Computed values

DFT-r2SCAN gives double perovskite Ba2HoTaO6 (remark: other calculations of this phase find no net moment) a magnetic moment per formula unit of 4.0 μB.
DFT-PBEsol predicts that monoclinic potassium iron selenide KFeSe2 (space group C2/c) has a total magnetic moment of 0.00 μB/formula unit.
DFT-PBE gives rhombohedral rhenium silver chloride ReAg2Cl6 (space group R-3) (remark: other calculations of this phase find no net moment) a magnetic moment per formula unit of 3.00 μB.
DFT-r2SCAN predicts that tetragonal Re-Ru-Al compound Re2RuAl2 (space group I4/mmm) has a total magnetic moment of 0.00 μB per formula unit.
DFT-PBEsol predicts that orthorhombic titanium vanadium ruthenium silicide Ti3VRu2Si4 (space group Amm2) has a total spin moment of 0.50 μB/formula unit.
DFT-r2SCAN predicts that orthorhombic Ag2CoGeSe4 (space group Pmn21) (remark: not the ground state) has a net moment m per formula unit of 3.00 μ_B.
DFT-r2SCAN predicts that orthorhombic potassium cerium nickel sulfide KCeNiS3 (space group Cmcm) has a total magnetization of 1.00 μB per formula unit.
r²SCAN+rVV10 gives orthorhombic indium niobium fluoride InNbF8 (space group P21212) a total spin moment of 0.00 μB per formula unit.
DFT-r2SCAN predicts that orthorhombic lanthanum zirconium nitride La2ZrN3 (space group Immm) has a net magnetic moment of 0.00 μB/formula unit.
DFT-r2SCAN gives triclinic tin arsenide Sn2As5 (space group P-1) a total spin moment of 0.00 μB/formula unit.
r²SCAN+rVV10 predicts that KSrCu2P2 (space group P-3m1) has a total magnetic moment per formula unit of 0.00 μB.
r²SCAN+rVV10 gives tetragonal zirconium tantalum nitride ZrTa2N (space group P4/nmm) a total spin moment of 0.00 μB/formula unit.
r²SCAN+rVV10 predicts that AgRhS2 (space group P3m1) has a total magnetization of 0.00 μB per formula unit.
DFT-r2SCAN gives LiYCuZn (space group P4/nmm) a total magnetic moment per formula unit of 0.00 μB.
BEEF-vdW gives hexagonal zirconium tantalum chromium carbide ZrTaCrC (space group P-6m2) (remark: another spin order may be lower) a total spin moment per formula unit of 0.77 μB.
DFT-r2SCAN predicts that VFeAs2 (space group Pmc21) has a total spin moment of 0.00 μB/formula unit.